[r2SCAN+U] GeMo2O6 in Pnnm: largest atomic moment = 1.04 μB, magnetisation = 0.00 T, lead of parallel spins over the best other order = -44.8 meV per magnetic atom